Simulation summary

r2SCAN with HSE06 band edges run on Cu2MgSiS4 in I-42m, Al on Si's site finished: acceptor ionization energy (0/-1) = 0.20 eV, Ec − ε(0/-1) = 2.78 eV
DD-RSH-CAM run on half-Heusler ScPtSb, Se-on-Sb substitution (remark: further charges may be stable) finished: ε(+1/0) − Ev = 0.71 eV, donor ionization energy (+1/0) = 0.04 eV
HSE06 run on kesterite-type copper zinc tin selenide, Sb-on-Sn substitution finished: ε(+1/0) − Ev = 0.57 eV, donor ionization energy (+1/0) = 0.42 eV, acceptor ionization energy (0/-1) = 0.98 eV, Ec − ε(0/-1) = 0.01 eV
HSE06 run on yttrium orthoscandate in Pnma, orthorhombic, H interstitial defect (remark: further charges may be stable) finished: ε(+1/-1) − Ev = 4.10 eV, Ec − ε(+1/-1) = 2.23 eV